Ca3 Mg1 (Pm3̄m, No. 221) was studied in r2SCAN, where its cell volume V (4 atoms) equals 147.5 Å³ and its volume per atom equals 36.87 Å³.
Within r2SCAN, Ba2SbTe (P21/c) is found to have a cell volume (16 atoms) of 720.3 Å³.
Within PET-OMat-S (machine-learned potential), Au1 C1 Zr2 (Cmcm, No. 63) is found to have a cell volume V of 268.4 Å³ and a number of formula units Z of 4.
Within PBEsol, Na1 Si2 (P4₁32, No. 213) is found to have a volume of the conventional unit cell (Z = 4) of 257.0 Å³.
Gd1 N1 Sc2 Zn1 (P4/mmm, No. 123) was studied in MACE-MPA-0 (machine-learned potential), where its cell volume V equals 93.42 Å³ and its number of formula units Z equals 1.
Within PBE+D3(BJ), In6Te5S (Cm) is found to have a unit cell volume of 710.8 Å³ and a number of formula units Z of 2.
Within PBEsol, fcc Cu is found to have a unit cell volume of 45.06 Å³ and a number of atoms in the cell of 4.
Within PBEsol, Sn1 Y1 (Cmcm, No. 63) is found to have a unit cell volume (Z = 4) of 212.6 Å³.
Cu1 Ni1 Zn1 (Imma, No. 74) was studied in r2SCAN, where its unit cell volume (12 atoms) equals 147.7 Å³.
Within r2SCAN, Al4 Sb3 Se1 (Pmm2, No. 25) is found to have a unit cell volume (8 atoms) of 180.6 Å³ and a volume per atom of 22.58 Å³.
Pb1 S1 Sn1 Te1 (Pmm2, No. 25) was studied in MACE-MPA-0 (machine-learned potential), where its volume of the unit cell (Z = 1) equals 127.1 Å³.
Al1 Se2 Sn1 (I4/mcm, No. 140) was studied in MACE-MPA-0 (machine-learned potential), where its volume of the unit cell equals 423.9 Å³ and its number of formula units Z equals 4.
Within PBEsol, As1 Br1 Cl2 Hg3 (Pm, No. 6) (remark: doubtful) is found to have a volume of the unit cell of 211.5 Å³ and a number of atoms in the cell of 7.
Within r2SCAN, Ge (P21/m) is found to have a volume of the conventional unit cell of 236.1 Å³ and a number of atoms in the cell of 10.
Mg3 Pd1 Pt1 (Cmcm, No. 63) was studied in r2SCAN, where its cell volume (20 atoms) equals 333.5 Å³.
Within SevenNet-0 (machine-learned potential), Cd2 Mg1 S2 Se1 (Cm, No. 8) is found to have a cell volume of 316.1 Å³ and a number of formula units Z of 2.